Simulation summary

Co4Pd5 [I4/mmm, No. 139]; DFT (r2SCAN); total magnetic moment: 9.56 μB per formula unit
Li3NbS4 [P-43m, No. 215]; DFT (r2SCAN); total magnetic moment: 0.00 μB per formula unit
MnAu2 [I4/mmm, No. 139]; DFT (PBE); total magnetic moment: 4.03 μB per formula unit
BiFeO3 [Cc, No. 9]; DFT (r2SCAN); total magnetic moment: 0.00 μB per formula unit
Co3AuAl4 [P3m1]; v2-sregTM (remark: another spin order may be lower); total magnetic moment: 4.39 μB per formula unit
YPd2Cd3 [P6/mmm, No. 191]; DFT (PBE); total magnetic moment: 0.00 μB per formula unit
Bi4SnTe4 [P-3m1]; optB86b-vdW; total magnetic moment: 0.00 μB per formula unit
RuAg [P4/mmm, No. 123]; DFT (PBE) (remark: doubtful); total magnetic moment: 0.23 μB per formula unit
Cs2KMoCl6 [Fm-3m, No. 225]; r²SCAN+U+rVV10; total magnetic moment: 0.00 μB per formula unit
Cs5K2Pb8 [R-3m, No. 166]; DFT (r2SCAN); total magnetic moment: 0.87 μB per formula unit
KClO4 [P6222, No. 180]; DFT (r2SCAN); total magnetic moment: 0.00 μB per formula unit
Eu2BrCl3 [Pmn21, No. 31]; DFT (PBE); total magnetic moment: 14.00 μB per formula unit
Lu5B9O21 [P2/c, No. 13]; DFT (r2SCAN); total magnetic moment: 0.00 μB per formula unit
SmCo3B2 [P6/mmm, No. 191]; DFT (r2SCAN) (remark: 4f moments left out); total magnetic moment: 0.00 μB per formula unit
Be15Al4O21 [P31m, No. 157]; DFT (r2SCAN); total magnetic moment: 0.00 μB per formula unit
Ga8C [Fmm2, No. 42]; DFT (r2SCAN); total magnetic moment: 0.00 μB per formula unit
NiScF6 [R-3]; r²SCAN+U; total magnetic moment: 0.00 μB per formula unit
NH4InCl4 [I41/a]; HSE06+D3; total magnetic moment: 0.00 μB per formula unit
zabuyelite (Li2CO3) [C2/c, No. 15]; r²SCAN+rVV10; total magnetic moment: 0.00 μB per formula unit
Cs15AgPd8I16Cl32 [C2, No. 5]; HSEsol; total magnetic moment: 0.00 μB per formula unit
La4RuMn3 [Pmm2, No. 25]; DFT (PBEsol) (remark: another spin order may be lower); total magnetic moment: 2.90 μB per formula unit
SrCaSi [Pnma]; DFT (PBEsol); total magnetic moment: 0.00 μB per formula unit
K2WS4 [Pnma, No. 62]; HSEsol; total magnetic moment: 0.00 μB per formula unit
KCdP [P4/nmm]; HSEsol; total magnetic moment: 0.00 μB per formula unit